Formula, Symmetry, Method, Nearest neighbours (Ga–Ga) [Å], Nearest neighbours (Cd–Ga) [Å], Nearest neighbours (Sr–Ga) [Å]
SrCd2Ga2, I4/mmm, DFT-r2SCAN, 2.48, 2.78, 3.44